First-principles data

Crystal & Symmetry & Method & Result \\
\hline
tetragonal RbInTe2 & I4/mcm & r²SCAN+rVV10 & cell volume 577.9 Å³; number of atoms in the cell 16 \\
orthorhombic Be7Nb3Ni4 & Cmcm & DFT-PBE & volume of the unit cell 611.5 Å³; number of formula units Z 4; volume per atom 10.92 Å³ \\
monoclinic Na2MnO3 & C2/m & r²SCAN+rVV10 & cell volume 243.4 Å³; number of atoms in the cell 24; volume per atom 10.14 Å³ \\
triclinic MoPt2SeS4Te & P1 & rev-vdW-DF2 & unit-cell volume 191.2 Å³; number of formula units Z 1 \\
orthorhombic ordered AgTe0.5S0.5 & Cmc2_1 & DFT-PBEsol & unit cell volume (16 atoms) 377.7 Å³ \\
monoclinic BeSn2ZnTe4 & C2/m & PET-MAD-S 1.6 (machine-learned potential) & unit cell volume 422.4 Å³; number of atoms in the cell 16 \\
orthorhombic Y2ScB5 & Cmcm & DFT-PBE & volume of the conventional unit cell 409.9 Å³; number of atoms in the cell 32 \\
monoclinic NaSr8Cu15O16 & C2/m & DFT-HSE06 & unit cell volume 1193 Å³; number of atoms in the cell 80; volume per atom 14.91 Å³ \\
rhombohedral Ti2Pt2GeSi & R3m & SevenNet-l3i5 (machine-learned potential) & unit cell volume (hexagonal axes) 629.6 Å³; number of formula units Z 6 \\
rhombohedral RbY(CO3)2 & R-3m & DFT-r2SCAN & unit cell volume (hexagonal axes) 441.9 Å³; number of formula units Z 3 \\
monoclinic NbRuS4 & C2/m & r²SCAN+rVV10 & unit cell volume 453.4 Å³; number of atoms in the cell 24; volume per atom 18.89 Å³ \\
hexagonal La3Rh2Ga3 & P-62m & vdW-DF3-opt1 & unit-cell volume 182.2 Å³; number of formula units Z 1 \\